{"compound": "RaPd2", "space_group": "Fd-3m", "method": "DFT-PBE", "unit cell volume (Z = 8) [Å³]": 554.2}
{"compound": "SnGeSeS", "space_group": "Pmc21", "method": "r2SCAN+rVV10", "cell volume [Å³]": 191.9, "number of formula units Z": 2}
{"compound": "orthorhombic MoW2TaC4", "space_group": "Amm2", "method": "PET-OMat-S (machine-learned potential)", "cell volume V [Å³]": 172.0, "number of atoms in the cell": 16, "volume per atom [Å³]": 10.75}
{"compound": "rhombohedral In2SeS", "space_group": "R3m", "method": "optB86b-vdW", "volume of the conventional unit cell (hexagonal axes) [Å³]": 337.3, "number of formula units Z": 3}
{"compound": "monoclinic AuCuRhLa2", "space_group": "P21/m", "method": "DFT-r2SCAN", "unit cell volume [Å³]": 232.0, "number of atoms in the cell": 10}
{"compound": "orthorhombic AlInY3N5", "space_group": "Imm2", "method": "DFT-r2SCAN", "unit cell volume (20 atoms) [Å³]": 263.7}
{"compound": "Ga2Al2PSb3", "space_group": "Fmm2", "method": "MS1", "conventional cell volume [Å³]": 860.1, "number of formula units Z": 4, "volume per atom [Å³]": 26.88}
{"compound": "monoclinic PtNi5", "space_group": "C2/m", "method": "DFT-r2SCAN", "cell volume V [Å³]": 138.1, "number of formula units Z": 2, "volume per atom [Å³]": 11.51}
{"compound": "monoclinic W7Al", "space_group": "P2/m", "method": "GFN1-xTB (tight binding)", "unit cell volume [Å³]": 133.2, "number of atoms in the cell": 8, "volume per atom [Å³]": 16.65}
{"compound": "monoclinic La8Zn7C8Bi", "space_group": "Cm", "method": "DFT-r2SCAN", "cell volume [Å³]": 1002, "number of atoms in the cell": 48}
{"compound": "cubic ZrSrO3", "method": "DFT-PBEsol", "unit cell volume [Å³]": 70.63, "number of atoms in the cell": 5, "volume per atom [Å³]": 14.13}
{"compound": "monoclinic Zr3Ca2O8", "space_group": "C2/m", "method": "DFT-HSE06", "conventional cell volume [Å³]": 371.5, "number of atoms in the cell": 26}
{"compound": "monoclinic Ti2Rb2O5", "space_group": "C2/m", "method": "r2SCAN+rVV10", "volume of the conventional unit cell [Å³]": 294.1, "number of atoms in the cell": 18, "volume per atom [Å³]": 16.34}
{"compound": "La4Ni3O8", "space_group": "I4/mmm", "method": "r2SCAN+U", "volume of the unit cell (30 atoms) [Å³]": 415.8, "volume per atom [Å³]": 13.86}
{"compound": "rhombohedral Ag3AsS3Te", "space_group": "R3m", "method": "PET-MAD-S 1.6 (machine-learned potential)", "remark": "doubtful: it relaxed to a cell whose proportions differ from the given one's by over 8%", "cell volume V (hexagonal axes) [Å³]": 780.8, "number of atoms in the cell": 24}
{"compound": "ZrBe5", "space_group": "R32", "method": "DFT-PBE", "unit cell volume (hexagonal axes) [Å³]": 210.4, "number of formula units Z": 3}
{"compound": "C15 Laves phase Pd2Ba", "space_group": "Fd-3m", "method": "RPBE", "cell volume (24 atoms) [Å³]": 556.6, "volume per atom [Å³]": 23.19}
{"compound": "MnHfSe4", "space_group": "P2/m", "method": "r2SCAN+rVV10", "unit cell volume (6 atoms) [Å³]": 139.4}
{"compound": "tetragonal Cu2BiLa3O8", "space_group": "P4mm", "method": "r2SCAN+U", "conventional cell volume [Å³]": 199.4, "number of atoms in the cell": 14}
{"compound": "tetragonal RhMo2", "space_group": "I4/mmm", "method": "r2SCAN+SOC", "cell volume V [Å³]": 89.80, "number of atoms in the cell": 6}
{"compound": "orthorhombic Hg3BeTe4", "space_group": "Amm2", "method": "PET-OMat-S (machine-learned potential)", "cell volume (16 atoms) [Å³]": 527.9, "volume per atom [Å³]": 32.99}
{"compound": "Ge5S7", "space_group": "C2/m", "method": "MACE-MPA-0 (machine-learned potential)", "volume of the unit cell [Å³]": 530.9, "number of formula units Z": 2}
{"compound": "Fe5Ir7", "space_group": "Cmmm", "method": "DFT-r2SCAN", "cell volume V [Å³]": 321.4, "number of atoms in the cell": 24}
{"compound": "trigonal IrGe4", "space_group": "P3121", "method": "DFT-HSE06", "cell volume (15 atoms) [Å³]": 260.6}